DFT results

monoclinic Mg₂TaN₃ (space group C2/m) was studied in r2SCAN + spin-orbit coupling, where its intrinsic thermopower at 900 K equals -378 μV/K.
rhombohedral ordered In₀.₅Ga₂.₅As₂ (space group R3m) was studied in r2SCAN + spin-orbit coupling (remark: The undoped crystal's own electrons and holes change the coefficient by 10 μV/K or more up to 10²⁰ per cm³ at 300 K, up to 10²⁰ at 600 K and up to 10²⁰ at 900 K, and the second set's often at heavier doping and lower temperature too. Those values, of which some even have their sign reversed, hang on the overlap, and on giving electrons and holes the same relaxation time. r2SCAN can close a real gap. HSE06 gives these bands no gap), where its intrinsic Seebeck coefficient along the a axis at room temperature equals -4 μV/K, its intrinsic Seebeck coefficient along the a axis at 600 K equals -7 μV/K, its intrinsic Seebeck coefficient along the a axis at 900 K equals -11 μV/K, its intrinsic Seebeck coefficient along the c axis at room temperature equals 30 μV/K, its intrinsic Seebeck coefficient along the c axis at 600 K equals 101 μV/K and its intrinsic Seebeck coefficient along the c axis at 900 K equals 153 μV/K.